First-principles data

ordered ScMg0.2Zn0.8 [P4/mmm]
functional: r2SCAN
Fermi-level DOS projected onto Sc 3d orbitals (per eV per Sc atom): 1.33
Fermi-level DOS projected onto Zn 3d orbitals (per eV per Zn atom): 0.023

Rb3Sr2PaS6 [C2/m]
functional: r2SCAN+rVV10
energy above the convex hull: 0.0 meV atom⁻¹
cohesive energy of the solid: 4.65 eV/atom
mass per unit volume: 4.00 g/cc
ΔEf with SOC: -2.014 eV/atom

BaCaP4O12 [P21/c], at 300 K
functional: r2SCAN
constant-volume heat capacity: 1.88 MJ/(m³ K)

InGaZnO glass (atomic ratio In:Ga:Zn:O = 14.3:14.3:14.3:57.1), Fe-on-In substitution, mean value for the sites sampled
functional: HSE06
remark: this method missed its lab check; a learned potential made the glass; only 3 of 6 sites gave a value
vertical transition level (0 → +1) relative to the valence band maximum: -0.14 eV
vertical defect level below Ec, charge state 0 to +1: 2.91 eV

Nb3LiO8 [P2_1/c]
functional: HSE06
high-frequency dielectric constant ε∞: 4.80
optical refractive index: 2.19
optical birefringence: 0.094
optical reflectivity at photon energies below Eg: 0.139
electronic polarisability: 18.4 Å³ per formula unit

Mg2VN3 [Cmc21], Ni on Mg's site
functional: r2SCAN with HSE06 band edges
remark: further charges may be stable
emission FWHM at 300 K for electron capture in charge state +1: 0.45 eV

defect chalcopyrite Ga2HgSe4, conduction electrons
functional: HSE06 with spin–orbit coupling
(S²σ/τ)_max at T = 300 K: 1.6 ×10¹⁰ W/(m K² s)
(S²σ/τ)_max at T = 600 K: 4.6 ×10¹⁰ W/(m K² s)
(S²σ/τ)_max at T = 900 K: 12 ×10¹⁰ W/(m K² s)

Al2S2ClBr [Cm]
functional: rVV10
mean atomic volume: 25 Å³ per atom

orthorhombic CsS (011)/tetragonal Zr3GeO8 (101) heterointerface
functional: r2SCAN+rVV10 with HSE06 band edges
valence band offset (CsS relative to Zr3GeO8): 2.07 eV
conduction band offset (CsS relative to Zr3GeO8): -0.94 eV

Cr2CaBa2F14 [P2/c]
functional: r2SCAN+U
Ba 5p orbital occupancy per atom: 5.9
Ba 5p-band center vs. VBM (occupied states): -9.52 eV
Cr 3d orbital occupancy per atom: 3.7
Cr 3d-band center vs. VBM (occupied states): -3.42 eV
F 2p orbital occupancy per atom: 5.6
F 2p-band center vs. VBM (occupied states): -2.84 eV

CoNaKCl4 [P2_1/m]
functional: r2SCAN+U+rVV10
energy offset ΔE to the next same-spin valence band: 0.00 eV

BiAg3S4 [I-42m]
functional: r2SCAN
lowest zone-centre optic mode frequency (negative when imaginary): 31.86 cm⁻¹
isotropic average of the lattice thermal conductivity tensor at 300 K: 0.801 W/m-K
phonon thermal conductivity perpendicular to the c-axis at 300 K: 0.811 W/m-K
c-axis κ_lat at 300 K: 0.780 W/m-K
Tr(κL)/3 at 300 K with zero isotopic mass variance: 0.802 W/m-K